{"formula": "AgInS2(101) [I-42d]/Cu2O(110) [Pn-3m] interface", "xc": "r2SCAN+rVV10 with HSE06 band edges", "valence band offset of AgInS2 with respect to Cu2O [eV]": -0.574, "conduction band offset of AgInS2 with respect to Cu2O [eV]": -1.07}